Calculations on RuH2Cl6 (space group #15) with r2SCAN+rVV10 yield a magnetic polarization J of 0.12 T. Calculations on the (110) facet of Ca5Ag3 (space group #140) (terminated by a half-occupied layer of Ca2Ag2 over 2 Ca) with DFT-r2SCAN yield an isotropic part of the surface stress tensor (positive for tension) of 0.5 N/m. With DFT-r2SCAN, we obtain for the (100) facet of BaTeF6 (space group #43) (terminated by F over F and Ba, from the bulk band edges) a surface EA of 1.80 eV. Calculations on Al2GeO4(OH)2 (space group #15) with DFT-HSE06 yield a calculated minimum direct energy gap of 6.37 eV.